Computed values

## Bi2Te2S(0001) (R-3m)/GdVO4(100) (I41/amd) interface
r2SCAN+rVV10 results
work of separation W_sep: 0.31 J/m²
shortest nearest-neighbor distance across the interface: 3.12 Å
dipole-induced potential shift at the interface: -0.18 eV

## ErH2 on ZnO(10-10)
r2SCAN with HSE06 band edges results
remark: this method failed its lab check; 4f levels left out
hole injection barrier: 2.55 eV

## monoclinic C13H13OP (Pc, monoclinic)
r2SCAN+rVV10 results
elastic stiffness C44: 4.8 GPa
elastic stiffness C55: 4.0 GPa
elastic stiffness C66: 5.8 GPa
elastic stiffness C15: 5.3 GPa
elastic stiffness C25: -0.9 GPa
elastic stiffness C35: -1.9 GPa

## monoclinic CdCu2GeSSe3 (Cm, monoclinic), Al_Ge defect, in the growth environment that most promotes this defect
r2SCAN with HSE06 band edges results
formation energy at the VBM for charge state 0: 1.15 eV
formation energy at the VBM for charge state -1: 1.20 eV

## monoclinic Cl5IrY4 (C2/m, monoclinic)
r2SCAN+rVV10 results
nearest-neighbour Y–Ir distance: 2.66 Å
nearest-neighbour Y–Cl distance: 2.74 Å

## Ru4AuGa5 (P4/mmm)
r2SCAN results
volume per atom: 14.1 Å^3/atom

## orthorhombic Ca3InP3 (Pnma, orthorhombic), V_P defect, growth environment most conducive to this defect, lattice site 4c (0.25, 0.25, 0.63)
r2SCAN with HSE06 band edges results
remark: further charges may be stable
formation energy at the VBM for charge state +3: -0.07 eV
formation energy at the VBM for charge state +2: 0.21 eV
formation energy at the VBM for charge state +1: 0.24 eV
formation energy at the VBM for charge state 0: 1.87 eV
formation energy at the VBM for charge state -1: 4.04 eV

## Ti4Si2CN (P-3m1)
r2SCAN results
unit-cell parameter a: 3.011 Å
length of lattice vector c: 12.79 Å